Calculated properties

When Bi1 S6 Sn3 in #11 is calculated with r2SCAN+rVV10, the N(E_F) with SOC is 0.24 per eV per atom.

When Al1 La5 in #65 is calculated with r²SCAN, the calculated E_gap is 0.0 eV.

When electron carriers in Ag1 B1 F4 in #62 is calculated with r2SCAN + SOC, the peak relaxation-time-normalized power factor at 900 K is 17 ×10¹⁰ W/(m K² s).

We ran r2SCAN+U on B2 Ni1 O6 Tl1 in #148 and found that its effective DOS N_v (T = 300 K) is 4.9e+19 per cm³, its VB1–VB2 splitting in the spin channel of the VBM is 0.52 eV and its energy offset to the valence-band maximum of the other spin channel is 0.42 eV.

When a silicon substitutional on nitrogen in C1 Ca1 N2 in #166 (growth conditions giving the lowest defect formation energy) is calculated with r2SCAN with HSE06 band edges (remark: further charges may be stable), the E_f(q = +2, E_F = E_VBM) is 2.49 eV, the E_f(q = +1, E_F = E_VBM) is 3.83 eV, the E_f(q = 0, E_F = E_VBM) is 5.40 eV and the E_f(q = -1, E_F = E_VBM) is 8.34 eV.

When Al4 Au1 Ge2 Sc1 in #166 is calculated with r²SCAN, the Ge 4s orbital occupancy per atom is 1.3, the occupied Ge 4s band centre relative to E_F is -9.45 eV, the Ge 4p orbital occupancy per atom is 3.3 and the occupied Ge 4p band centre relative to E_F is -3.50 eV.

When K2 Na3 P3 Si1(100) in #62 (top layer K, then Na) is calculated with r2SCAN+rVV10, the isotropic part of the surface stress tensor (positive for tension) is 0.5 N/m.

When Al1 Ca2 O6 V1 in #14 is calculated with r2SCAN+rVV10, the net magnetic moment μ is 0.0 Bohr magnetons per atom.